First-principles data

compound & symmetry & theory & remark & result \\
\hline
TaNiGe & Pnma & r²SCAN+rVV10 & - & volume of the conventional unit cell 166.3 Å³; number of formula units Z 4; volume per atom 13.85 Å³ \\
fluorite-type PtAl2 & Fm-3m & WC & - & unit cell volume (Z = 4) 206.5 Å³ \\
B2 HfCo & Pm-3m & r²SCAN+rVV10 & - & unit-cell volume 31.46 Å³; number of atoms in the cell 2 \\
V4AuAlB2 & Amm2 & hybrid DFT (HSE06) & - & unit cell volume 198.9 Å³; number of formula units Z 2 \\
BaPa2Se5 & I4/mcm & r²SCAN+rVV10 & - & volume of the unit cell 858.2 Å³; number of atoms in the cell 32 \\
HfRhPdCu & Pmmm & DFT (r2SCAN) & - & unit cell volume (Z = 1) 59.41 Å³ \\
Sc2SnO2 & I4/mmm & DFT (r2SCAN) & - & volume of the conventional unit cell (Z = 2) 171.4 Å³ \\
NaScPd6O8 & Pm-3 & DFT (PBE) & - & volume of the conventional unit cell (16 atoms) 193.7 Å³ \\
MnPt3Ga2 & P-3m1 & DFT (PBEsol) & not the ground state & unit cell volume (6 atoms) 87.57 Å³ \\
Pu2AsP & P4/mmm & HSE12s & - & volume of the unit cell 100.0 Å³; number of formula units Z 1 \\
ordered Mg0.5Zn0.5S & I-42d & hybrid DFT (HSE06) & - & unit cell volume (16 atoms) 341.8 Å³ \\
Ti3CrPd12 & P4/mmm & DFT (r2SCAN) & - & unit cell volume 236.8 Å³; number of atoms in the cell 16; volume per atom 14.80 Å³ \\
CeRu4P12 & Im-3 & rev-vdW-DF2 & - & volume of the conventional unit cell (34 atoms) 526.0 Å³ \\
ordered Hf0.5Ti0.5O2 & C2 & optB88-vdW & - & unit-cell volume 155.7 Å³; number of atoms in the cell 12 \\
HfCoB & P-62m & optB88-vdW & - & unit-cell volume (9 atoms) 106.4 Å³ \\
SrLiSb & P63/mmc & hybrid DFT (HSE06) & - & cell volume (6 atoms) 168.2 Å³ \\